DFT results

1. BiHoSe3 [Pnma, No. 62]: r²SCAN+rVV10 volume of the unit cell (20 atoms) 519.4 Å³
2. InAsO3 [R3m]: r²SCAN volume of the unit cell (hexagonal axes, 15 atoms) 233.7 Å³
3. NiBa2O3F [P4/nmm, No. 129]: PET-OMat-S (machine-learned potential) volume of the unit cell 226.2 Å³, number of atoms in the cell 14
4. LaInAs2O8 [I-4, No. 82]: r²SCAN volume of the unit cell (24 atoms) 291.1 Å³